Calculated properties

Co1 La1 Ni2 (R3m, no. 160) by r²SCAN -> E above hull 96 meV/atom, atomization energy per atom 4.60 eV per atom, electronic DOS g(EF) 0.55 per eV per atom, γ_band 5.16 mJ/(mol K²), crystal density 7.45 g/cm3
Ba3 Ga2 Pd1 (C2/c, no. 15) by r²SCAN -> E above hull 15 meV/atom, atomization energy per atom 3.17 eV per atom, electronic DOS g(EF) 0.47 per eV per atom, γ_band 6.66 mJ/(mol K²), crystal density 5.40 g/cm3
Hf1 Ir4 Zn2 Zr1 (P4/mmm, no. 123) by r²SCAN -> E above hull 0.0 meV/atom, atomization energy per atom 6.20 eV per atom, electronic DOS g(EF) 0.07 per eV per atom, γ_band 1.36 mJ/(mol K²), crystal density 15.63 g/cm3, formation energy with SOC -0.753 eV per atom
Co1 Ni2 Ti6 (Amm2, no. 38) by r²SCAN -> E above hull 83 meV/atom, atomization energy per atom 4.88 eV per atom, electronic DOS g(EF) 0.63 per eV per atom, γ_band 13.23 mJ/(mol K²), crystal density 5.68 g/cm3
Al3 Ca4 Sn1 (Pmm2, no. 25) by r²SCAN -> E above hull 97 meV/atom, atomization energy per atom 3.20 eV per atom, electronic DOS g(EF) 0.52 per eV per atom, γ_band 9.84 mJ/(mol K²), crystal density 2.57 g/cm3, formation energy with SOC -0.400 eV per atom
Mn1 W7 (R-3m, no. 166) by r²SCAN -> E above hull 82 meV/atom, atomization energy per atom 7.29 eV per atom, electronic DOS g(EF) 0.48 per eV per atom, γ_band 9.12 mJ/(mol K²), crystal density 17.88 g/cm3, formation energy with SOC 0.086 eV per atom
Cs1 F1 Te2 U1 (P2_1/m, no. 11) by r2SCAN+rVV10 -> E above hull 7 meV/atom, atomization energy per atom 4.46 eV per atom, electronic DOS g(EF) 0.49 per eV per atom, γ_band 5.75 mJ/(mol K²), crystal density 5.87 g/cm3, formation energy with SOC -1.930 eV per atom
SrRh2SnSb (P4/nmm) by r²SCAN -> E above hull 39 meV/atom, atomization energy per atom 4.41 eV per atom, electronic DOS g(EF) 0.53 per eV per atom, γ_band 6.20 mJ/(mol K²), crystal density 7.97 g/cm3, formation energy with SOC -0.706 eV per atom
Ga1 Rh1 Ru1 V1 (F-43m, no. 216) by r²SCAN -> E above hull 49 meV/atom, atomization energy per atom 5.35 eV per atom, electronic DOS g(EF) 0.93 per eV per atom, γ_band 8.76 mJ/(mol K²), crystal density 10.01 g/cm3
Au2 N1 Rh1 Sr6 (P2_1/c, no. 14) by r²SCAN -> E above hull 76 meV/atom, atomization energy per atom 3.31 eV per atom, electronic DOS g(EF) 0.48 per eV per atom, γ_band 11.3 mJ/(mol K²), crystal density 5.73 g/cm3, formation energy with SOC -0.521 eV per atom
Ce1 Li1 S4 Zr1 (Imma, no. 74) by r²SCAN -> E above hull 70 meV/atom, atomization energy per atom 5.24 eV per atom, electronic DOS g(EF) 0.31 per eV per atom, γ_band 5.04 mJ/(mol K²), crystal density 3.49 g/cm3
C1 Ge3 Sc5 (P6_3/mcm, no. 193) by r²SCAN -> E above hull 4 meV/atom, atomization energy per atom 5.26 eV per atom, electronic DOS g(EF) 0.62 per eV per atom, γ_band 13.14 mJ/(mol K²), crystal density 4.63 g/cm3
As2 Ge1 Se1 Y4 (P2/m, no. 10) by r²SCAN -> E above hull 12 meV/atom, atomization energy per atom 5.30 eV per atom, electronic DOS g(EF) 0.12 per eV per atom, γ_band 2.24 mJ/(mol K²), crystal density 5.50 g/cm3
EuIrSn2 (Cmcm) by r²SCAN -> E above hull 0.0 meV/atom, atomization energy per atom 4.61 eV per atom, electronic DOS g(EF) 0.54 per eV per atom, γ_band 5.08 mJ/(mol K²), crystal density 10.43 g/cm3, formation energy with SOC -0.653 eV per atom
Mo5 N6 (P6_3/mcm, no. 193) by r²SCAN -> E above hull 0.0 meV/atom, atomization energy per atom 5.77 eV per atom, electronic DOS g(EF) 0.08 per eV per atom, γ_band 2.2 mJ/(mol K²), crystal density 8.17 g/cm3
Hf1 Si1 Zn2 (P4/mmm, no. 123) by r²SCAN -> E above hull 107 meV/atom, atomization energy per atom 3.81 eV per atom, electronic DOS g(EF) 0.28 per eV per atom, γ_band 2.64 mJ/(mol K²), crystal density 9.10 g/cm3, formation energy with SOC -0.320 eV per atom
Cl6 Cu2 K2 Na1 (C2/m, no. 12) by r2SCAN+rVV10 -> E above hull 56 meV/atom, atomization energy per atom 3.26 eV per atom, electronic DOS g(EF) 0.52 per eV per atom, γ_band 13.5 mJ/(mol K²), crystal density 2.58 g/cm3
B2 F8 Hg3 (R-3m, no. 166) by r2SCAN+rVV10 -> E above hull 77 meV/atom, atomization energy per atom 3.97 eV per atom, electronic DOS g(EF) 0.11 per eV per atom, γ_band 3.5 mJ/(mol K²), crystal density 6.52 g/cm3, formation energy with SOC -2.268 eV per atom
Ni5 Pt6 Ti1 (C2/m, no. 12) by r²SCAN -> E above hull 28 meV/atom, atomization energy per atom 5.52 eV per atom, electronic DOS g(EF) 0.93 per eV per atom, γ_band 26.3 mJ/(mol K²), crystal density 15.57 g/cm3, formation energy with SOC -0.341 eV per atom
ScAuGe (Pnma) by r²SCAN -> E above hull 27 meV/atom, atomization energy per atom 4.54 eV per atom, electronic DOS g(EF) 0.12 per eV per atom, γ_band 0.87 mJ/(mol K²), crystal density 9.58 g/cm3, formation energy with SOC -0.777 eV per atom
C1 O3 S3 Sc8 (R-3m, no. 166) by r²SCAN -> E above hull 91 meV/atom, atomization energy per atom 6.03 eV per atom, electronic DOS g(EF) 0.39 per eV per atom, γ_band 13.8 mJ/(mol K²), crystal density 3.84 g/cm3
C15 YRh2 by r²SCAN -> E above hull 0.0 meV/atom, atomization energy per atom 5.77 eV per atom, electronic DOS g(EF) 0.48 per eV per atom, γ_band 3.36 mJ/(mol K²), crystal density 9.28 g/cm3
Ba2 Ga1 Pd2 (Fdd2, no. 43) by r²SCAN -> E above hull 20 meV/atom, atomization energy per atom 3.66 eV per atom, electronic DOS g(EF) 0.65 per eV per atom, γ_band 7.65 mJ/(mol K²), crystal density 6.92 g/cm3
Ag1 La1 Ni1 Sn2 (P4/nmm, no. 129) by r²SCAN -> E above hull 0.0 meV/atom, atomization energy per atom 4.17 eV per atom, electronic DOS g(EF) 0.38 per eV per atom, γ_band 4.50 mJ/(mol K²), crystal density 8.15 g/cm3, formation energy with SOC -0.577 eV per atom